Calculated properties

Zr₃SSe₅ (space group P3m1, no. 156) (at 2 GPa) was studied in r²SCAN+D3(BJ), where its softest optical mode frequency at q = 0 (negative if unstable) equals 28.12 cm-1. NiCu3 (space group Pm-3m) was studied in LDA, where its softest optical mode frequency at q = 0 (negative if unstable) equals 189.6 cm-1. Within r²SCAN+D3(BJ), B2NP (space group P-4m2) is found to have a softest optical mode frequency at q = 0 (negative if unstable) of 269.6 cm-1, a direction-averaged optical dielectric constant of 7.450 and a mean long-wavelength refractive index of 2.729. Within LDA, CaSnF₆ (space group P312, no. 149) is found to have a softest optical mode frequency at q = 0 (negative if unstable) of 71.58 cm-1, a direction-averaged optical dielectric constant of 2.212, a mean long-wavelength refractive index of 1.487 and a birefringence (ne − no) of 0.024. CaF2-type NiSi₂ (+6.75% shear strain between [110] and [001]) was studied in HSE06, where its softest optical mode frequency at q = 0 (negative if unstable) equals 279.9 cm-1. Within PET-OMat-S (machine-learned potential), ReNi₇ (space group P6̄m2, no. 187) is found to have a softest optical mode frequency at q = 0 (negative if unstable) of 118.5 cm-1. BaWF₆ (space group Fm3̄m, no. 225) was studied in LDA, where its softest optical mode frequency at q = 0 (negative if unstable) equals -33.63 cm-1. Sr₃Sc₂O₆ (space group I4/mmm, no. 139) (+2.4% biaxial strain in the (001) plane) was studied in PBEsol, where its softest optical mode frequency at q = 0 (negative if unstable) equals 39.35 cm-1, its direction-averaged optical dielectric constant equals 4.071, its mean long-wavelength refractive index equals 2.018 and its birefringence (ne − no) equals -0.005.